Computed values

[r2SCAN] BaHfWO6 (P-1): calculated bandgap = 3.91 eV
[HSE06] Mg4Sb2O9 (No. 165), Sb self-interstitial: E(+5/+3) - E_VBM = 1.79 eV, E_CBM - E(+5/+3) = 3.04 eV
[PBEsol] LiAgSe (No. 31): atomic volume = 19.4 Å³ per atom
[r2SCAN+rVV10] monoclinic InGa3N4(010) [wurtzite (11-20)] covered by TaN(10-10) (P-62m) (remark: this method failed a lab check: work of separation): ideal work of separation (W_sep) = 2.77 J/m²
[PBEsol+DMFT] ordered Fe2CoSi0.5Ge0.5 (No. 115), +6.75% [001]/[100] shear strain: calculated bandgap = 0.00 eV
[r2SCAN] TiMnIrZn (F-43m): local magnetic moment on Ti = -0.32 μB, local magnetic moment on Mn = 3.82 μB, local magnetic moment on Ir = 0.28 μB
[r2SCAN] Na3MgIr2O6 (No. 12): VB1–VB2 splitting in the spin channel of the VBM = 0.00 eV
[r2SCAN] Sc2GaBi (No. 63): formation enthalpy = -0.71 eV/atom